{"formula": "RbMnHP3O10", "sg": "C2/c, no. 15", "xc": "r²SCAN+U", "Mn local moment [μ_B]": 3.37}
{"formula": "Li4PdGaO6", "sg": "C2, no. 5", "xc": "DFT-r2SCAN", "Pd local moment [μ_B]": 0.24}
{"formula": "NaCu3MnSe4", "sg": "P-43m, no. 215", "xc": "DFT-r2SCAN", "Cu local moment [μ_B]": -0.13, "Mn local moment [μ_B]": 3.44, "Se local moment [μ_B]": -0.07}
{"formula": "Fr2NaPuAt6", "sg": "Fm-3m, no. 225", "xc": "r²SCAN+rVV10", "Pu local moment [μ_B]": 4.91}
{"formula": "CrNi5", "sg": "P-62m, no. 189", "xc": "DFT-r2SCAN", "Cr local moment [μ_B]": 2.37}
{"formula": "V3Fe5B2", "sg": "P4/mbm, no. 127", "xc": "DFT-r2SCAN", "B local moment [μ_B]": -0.03}
{"formula": "Na2AcOsO6", "sg": "P21/c, no. 14", "xc": "DFT-r2SCAN", "Os local moment [μ_B]": 0.45}
{"formula": "Mn2AlO6", "sg": "P-31m, no. 162", "xc": "r²SCAN+U", "Mn local moment [μ_B]": 2.55, "O local moment [μ_B]": -0.14}
{"formula": "Sr5BiNi2O10", "sg": "I4/mmm, no. 139", "xc": "DFT-r2SCAN", "Ni local moment [μ_B]": 0.66}
{"formula": "Eu2OsH6", "sg": "Fm-3m, no. 225", "xc": "DFT-r2SCAN", "Eu local moment [μ_B]": 6.77, "Os local moment [μ_B]": -0.04}
{"formula": "C18H28CoN14O2S2", "sg": "P-1", "xc": "r²SCAN+rVV10", "Co local moment [μ_B]": 2.55}
{"formula": "TaNi8Rh6", "sg": "P-1, no. 2", "xc": "DFT-r2SCAN", "Ta local moment [μ_B]": -0.17}
{"formula": "LiTl3Cr2Cl9", "sg": "P-3m1, no. 164", "xc": "r²SCAN+U", "Cr local moment [μ_B]": 3.12}
{"formula": "AgPt2F11", "sg": "I4/mcm", "xc": "DFT-r2SCAN", "Ag local moment [μ_B]": 0.22, "Pt local moment [μ_B]": 0.32}
{"formula": "TaMnFe", "sg": "Imma, no. 74", "xc": "DFT-r2SCAN", "Ta local moment [μ_B]": -0.48, "Mn local moment [μ_B]": 2.34, "Fe local moment [μ_B]": 2.15}
{"formula": "Li6CrO5Br", "sg": "I-4m2, no. 119", "xc": "r²SCAN+U", "Cr local moment [μ_B]": 0.78}